According to DFT-r2SCAN, monoclinic ordered Mg0.25Hg0.75Se [Pc] has a unit cell volume of 460.1 Å³ and a number of atoms in the cell of 16.
At the DFT-PBE level, bcc Fe shows a volume of the conventional unit cell (2 atoms) of 22.62 Å³.
At the r2SCAN+rVV10 level, Sc2O2Se [P-3m1] shows a unit cell volume (Z = 1) of 71.00 Å³.
According to DFT-PBE, tetragonal Zr2GeSiO8 [I-4] has a volume of the conventional unit cell of 250.1 Å³ and a number of formula units Z of 2.
At the r2SCAN+U+rVV10 level, monoclinic CoInTeO5 [P21/m] shows a volume of the unit cell (Z = 2) of 202.7 Å³.
At the HSE06+D3 level, CuIn3Se5 [P1] shows a cell volume (9 atoms) of 231.8 Å³.
According to r2SCAN+rVV10, monoclinic AuSn2As3 [Cc] has a cell volume V (24 atoms) of 651.6 Å³.
At the DFT-PBE level, hexagonal HfZrCo6B4 [P6/mmm] shows a conventional cell volume of 123.6 Å³ and a number of formula units Z of 1.
At the DFT-PBEsol level, rhombohedral Au8OF6 [R-3] shows a unit cell volume (hexagonal axes) of 684.5 Å³ and a number of atoms in the cell of 45.
At the DFT-r2SCAN level, monoclinic AlGe3N5 [Cm] shows a unit cell volume of 1076 Å³, a number of atoms in the cell of 90 and a volume per atom of 11.96 Å³.
At the DFT-r2SCAN level, orthorhombic MgCd2Te3 [Cmc21] shows a cell volume of 834.7 Å³ and a number of formula units Z of 4.
At the HSEsol level, tetragonal Zr8ZnCdGa2 [P422] shows a conventional cell volume of 243.3 Å³ and a number of atoms in the cell of 12.
At the PET-MAD-S 1.6 (machine-learned potential) level, Mg2SbH [P4/nmm] shows a conventional cell volume of 142.8 Å³ and a number of formula units Z of 2.
According to r2SCAN+rVV10, orthorhombic V2O5 [Pnma] has a unit cell volume (28 atoms) of 346.4 Å³ and a volume per atom of 12.37 Å³.
At the MACE-MPA-0+D3(BJ) (machine-learned potential) level, cubic Sr2OsH6 [Fm-3m] shows a conventional cell volume (Z = 4) of 435.8 Å³ and a volume per atom of 12.11 Å³.
At the MACE-MPA-0 (a learned potential that was trained on PBE), at its own relaxed structure and not DFT's level, GaCl3 [C2/m] shows a unit cell volume (16 atoms) of 567.7 Å³ and a volume per atom of 35.48 Å³.